We ran HSEsol+SOC on a (100)-oriented MgCdZnTe3 surface (space group Imm2) (8.9 Å thick) and found that its surface EA is 3.43 eV.
When the (010) surface of CsRbTlSb (space group Imm2) (6.2 Å film) is calculated with DFT-r2SCAN, the surface EA is 0.90 eV.
We ran DFT-r2SCAN on a (110)-oriented LaOS surface (space group Cmce) (top layer La, then S, from the bulk band edges) and found that its surface EA is 1.54 eV.
When the (001) surface of CsUO2(SeO3)Cl (space group P21/c) (ending in O over Cs, from the bulk band edges) is calculated with DFT-HSE06, the surface EA is 3.26 eV.